intermetallic Ca2AuAg (space group P4/mmm)
functional: r2SCAN+SOC
cell volume V: 95.69 Å³
number of formula units Z: 1
volume per atom: 23.92 Å³

cesium hexafluorotitanate (space group P-3m1)
functional: r2SCAN
conventional cell volume: 166.2 Å³
number of atoms in the cell: 9

rutile-type iridium oxide
functional: optB88-vdW
cell volume V (6 atoms): 65.07 Å³

SnC (space group Pnnm)
functional: PET-MAD-S 1.6 (machine-learned potential)
volume of the conventional unit cell (Z = 4): 128.7 Å³
volume per atom: 16.09 Å³

Rb2LiPuCl6 (space group Fm-3m)
functional: r2SCAN+U
unit cell volume: 1158 Å³
number of atoms in the cell: 40

Sc3MgC (space group Pm-3m)
functional: r2SCAN
conventional cell volume: 98.15 Å³
number of formula units Z: 1

praseodymium ruthenium phosphide (PrRu4P12) (space group Im-3)
functional: SCAN
conventional cell volume: 520.9 Å³
number of atoms in the cell: 34

D03 Mn3Ga (space group Fm-3m)
functional: HSE12s
remark: not the ground state; doubtful
cell volume (16 atoms): 280.9 Å³
volume per atom: 17.56 Å³

Ni4As3Bi (space group Pmm2)
functional: PBE
unit cell volume: 127.5 Å³
number of atoms in the cell: 8

NiSi3P4 (space group I-42m)
functional: LDA
unit-cell volume: 273.7 Å³
number of atoms in the cell: 16

Al4PSb2As (space group Pm)
functional: MACE-MPA-0 (machine-learned potential)
cell volume V: 203.7 Å³
number of atoms in the cell: 8

YbPt2Si2 (space group I4/mmm)
functional: HSE06
unit cell volume (Z = 2): 173.1 Å³